First-principles data

Within r²SCAN, ScWIr6 (P4/mmm) is found to have a PDOS(E_F) of scandium 3d orbitals per eV per atom of Sc of 0.14, a PDOS(E_F) of tungsten 5d orbitals per eV per atom of W of 0.24 and a PDOS(E_F) of iridium 5d orbitals per eV per atom of Ir of 0.45.